Simulation summary

Ba3Cu4Si2 (C2/m) by r2SCAN → energy above hull 47 meV/atom, cohesive energy 3.68 eV/atom, states at Fermi level 0.42 per eV per atom, unenhanced Sommerfeld coefficient 9.00 mJ/(mol K²), density 5.51 g/cm³